cubic Ti8CN7 in Fm-3m, dilute-limit Zr incorporation by r²SCAN => enthalpy of dissolution per Zr atom -1.80 eV, solution enthalpy ΔH_sol of Zr at the solid solubility limit 0.46 eV, volume change per Zr solute atom 5.8 Å^3